NaIn3Se3 in Pnnm, No. 58, (010) surface plane by r²SCAN+rVV10 (remark: may be polar) => surface energy 0.57 J/m²
ordered Mg0.25Cd0.5Zn0.25Sb in P2_1, No. 4, (010) surface plane by r²SCAN => surface energy 0.41 J/m²
MnNi3Ga2 in P-3m1, No. 164, (10-10) surface plane, film thickness 10.5 Å by LDA (remark: doubtful: it includes the strain energy of another functional's geometry) => surface energy 2.17 J/m²
Ba2MgAu in R3m, No. 160, (11-20) surface plane, film thickness 14.2 Å by SCAN+rVV10 (remark: doubtful: it includes the strain energy of another functional's geometry) => surface energy 0.53 J/m²
YScPd4Sn2 in R-3m, (11-20) surface, 9.3 Å film by LDA (remark: doubtful: it includes the strain energy of another functional's geometry) => surface energy 1.48 J/m²
YPdF7 in P2_1, No. 4, (001) surface plane by r²SCAN => surface energy 0.26 J/m²
TaNb4Fe4P4 in I4/m, No. 87, (120) surface plane by r²SCAN => surface energy 2.39 J/m²
La2SiON2Cl2 in I-4, (101) surface by r²SCAN (remark: may be polar) => surface energy 1.24 J/m²
IrO(OH) in Pmn2_1, No. 31, (010) surface plane by r²SCAN+rVV10 => surface energy 1.87 J/m²
ScTi6Ru7 in R-3, No. 148, (3-1-21) surface plane by r²SCAN => surface energy 2.92 J/m²
Yb3SiO in Pnma, (120) surface by r²SCAN+rVV10 => surface energy 1.22 J/m²
KBaSb in P63/mmc, (11-20) surface, 6.0 Å film by MS2 (remark: doubtful: it includes the strain energy of another functional's geometry) => surface energy 0.42 J/m²